Simulation summary

crystal, symmetry, system, theory, remark, result
Rb₃K₅Cl₈, "R3̄m, #166", -, r2SCAN+rVV10, -, energy above hull (E_hull) 6 meV atom⁻¹; cohesive energy 3.38 eV atom⁻¹; ρ_calc 2.38 g/cm^3
MnPdS2, R-3m, -, PBEsol, -, volume 15.2 Å³ per atom
LaCu₄Zn₂, "I4/mmm, #139", -, r2SCAN, -, ε2^inter(0.5 eV) 72; ε2^inter(0.75 eV) 45; ε2^inter(1 eV) 34; ε2^inter(1.25 eV) 28; ε2^inter(1.5 eV) 23; ε2^inter(2 eV) 20
Nb₆C₃N₂, "C2/m, #12", -, PBEsol, -, min. optical phonon freq. at Γ (imag. as negative) 159.9 cm-1; λe-ph 0.634; conduction-electron mean free path at 300 K 4.212 nm
Rb₂Li₄BiSb, "Pmm2, #25", -, r2SCAN+rVV10, -, EFG Vzz (Bi) 18.5 ×10²¹ V/m²; EFG asymmetry (Bi) 0.56; modulus of the bismuth nuclear quadrupole coupling e²Qq/h 188 MHz; Bi NQR frequency ν_NQR (highest line) 30.6 MHz; EFG Vzz (Sb) 7.24 ×10²¹ V/m²; EFG asymmetry (Sb) 0.34
Nb2SeS3, R-3m, -, r2SCAN+rVV10, -, ρ × λ (worst axis) 150 ×10⁻¹⁶ Ω m²
Rb₂TbYO₄, "P3̄m1, #164", Y monovacancy (VY), r2SCAN with HSE06 band edges, -, 300 K emission peak width (FWHM) for capture of a CBM electron by the -2 charge state 0.54 eV
tetragonal Fe₃B, "I4̄, #82", -, r2SCAN, -, "single-axis rms displacement u_rms (Fe, 298 K) 0.066 Å; single-axis rms displacement u_rms (B, 298 K) 0.078 Å"
Rb3Sm2TbTe6, C2/m, -, r2SCAN+rVV10 shifted to the HSE06 gap, -, index of refraction at 589 nm for light polarized perpendicular to the ab-plane 2.59; refractive index along the b axis at 589 nm 2.89; real part of the refractive index for E ∥ a at 589 nm 2.89
NaTlMnI₆, "P312, #149", -, r2SCAN+U+rVV10, -, Mn-site μ_spin magnitude (incl. SOC) 4.58 μ_B
(211) YCu₇O₁₂ surface, "Im3̄, #204", "outermost layer O, subsurface 2 Cu (out of YCu₃) and O, from the bulk band edges", r2SCAN, -, surface electron affinity 6.14 eV
ZrNb₄, "C2/m, #12", -, r2SCAN, -, plasma frequency 5.94 eV; rms band velocity at the Fermi level 4.16 ×10⁵ m/s; ρλ 6.37 ×10⁻¹⁶ Ω m²; lowest Drude plasma frequency 5.73 eV; maximum plasma frequency 6.16 eV; figure of merit ρλ along the optimal transport axis 5.87 ×10⁻¹⁶ Ω m²
amorphous Hf95Nb5 oxide, -, -, r2SCAN+rVV10, a learned potential made the glass, density d 9.38 g/cm^3
Rb₆NiSi₂O₈, "P1̄, #2", -, r2SCAN+U, -, electron effective mass m* 5.60 m0
La₂Pd₄InSn, "P3̄m1, #164", -, r2SCAN, -, volume 22.1 Å³ per atom
Co₂PtSe₆, "C2/m, #12", -, r2SCAN+rVV10, -, ⟨ε2^inter⟩ (800–2500 nm) 18
Cd₃N₂, "C2/m, #12", lattice parameters set to Ca₃N₂ values, r2SCAN, -, DOS within ~0.4 eV of EF 0.200 states/eV per atom
Ta₂Ir₂GaSb, "I4̄2d, #122", -, r2SCAN+SOC, -, hole-band spin splitting 0.00 meV; linear-in-k valence-band spin-splitting parameter 0.12 eV Å; conduction-band spin splitting Δc 0.00 meV
(001) Ca₂BN₂F surface, "Pnma, #62", "outermost layer Ca, subsurface N, from the bulk band edges", HSE06, -, surface electron affinity 1.46 eV
"amorphous Si–B–O–N (30 at.% Si, 8.5 at.% B, 39.4 at.% O and 22.2 at.% N)", -, -, r2SCAN with HSE06's shift, a learned potential made the glass, theoretical Tauc gap energy ET 5.43 eV; index of refraction at 633 nm 1.661
Sc₂TiRh₅B₂, "P4/mbm, #127", -, r2SCAN+SOC, "The undoped crystal's own electrons and holes change the coefficient by 10 μV/K or more up to 10²¹ per cm³ at 300 K, up to 10²¹ at 600 K and up to 10²¹ at 900 K, and the second set's often at heavier doping and lower temperature too. Those values, of which some even have their sign reversed, hang on the overlap, and on giving electrons and holes the same relaxation time. r2SCAN can close a real gap", "σa/τ (undoped, 300 K) 28 ×10¹⁸ per Ω m s; σa/τ (undoped, 600 K) 33 ×10¹⁸ per Ω m s; σa/τ (undoped, 900 K) 39 ×10¹⁸ per Ω m s; c-axis electrical conductivity per relaxation time σ/τ of the undoped material at 300 K 630 ×10¹⁸ per Ω m s; c-axis electrical conductivity per relaxation time σ/τ of the undoped material at 600 K 620 ×10¹⁸ per Ω m s; c-axis electrical conductivity per relaxation time σ/τ of the undoped material at 900 K 610 ×10¹⁸ per Ω m s"
1T-HfSe₂, "P3̄m1, #164", -, r2SCAN, -, Frohlich parameter (hole) 1.3; Fröhlich coupling constant αe 1.3
(100) Ca₃AuN surface, "Pm3̄m, #221", "outermost layer Ca₂N, subsurface CaAu", r2SCAN, -, workfunction 2.87 eV
GdBi, Fm-3m, -, r2SCAN+rVV10, -, elastic modulus c11 146 GPa; elastic modulus c12 14.6 GPa; elastic modulus c44 23.1 GPa
Cs₃TbEr₂S₆, "C2/m, #12", -, r2SCAN+rVV10, 4f levels left out, energy above hull (E_hull) 3 meV atom⁻¹; ρ_calc 5.31 g/cm^3
orthorhombic SrPbO₃, -, -, r2SCAN+SOC, "The undoped crystal's own electrons and holes change the coefficient by 10 μV/K or more up to 10¹⁹ per cm³ at 900 K, and the second set's often at heavier doping and lower temperature too. Those values hang on the gap, and on giving electrons and holes the same relaxation time. r2SCAN usually makes a gap too narrow", intrinsic carrier concentration at 600 K 9.8e+15 cm⁻³; intrinsic carrier concentration at 900 K 5e+17 cm⁻³
GdAlO₂, "P4/mmm, #123", -, r2SCAN, -, heat of formation -2.77 eV atom⁻¹
CaMg3Zn8, P3m1, -, r2SCAN, -, real permittivity ε′ at 633 nm -22; imaginary part of the dielectric function at 633 nm 30
MgGaAlF₆, "P312, #149", -, r2SCAN, -, mean atoms-in-molecules (AIM) charge on Mg 1.79 e; mean atoms-in-molecules (AIM) charge on Ga 0.95 e; mean atoms-in-molecules (AIM) charge on Al 2.63 e; mean atoms-in-molecules (AIM) charge on F -0.90 e
Hf2SnS2Se4, P3m1, -1% uniaxial strain along [11-20], rVV10, -, volume 25.0 Å³ per atom
NiAs-type BeSe, -, at a pressure of 6 GPa, r2SCAN, -, electron effective mass m* 0.39 m0
RhHf₂N₂, "I4/mmm, #139", -, PBEsol+SOC, -, intrinsic resistivity at 300 K 15.0 μΩ-cm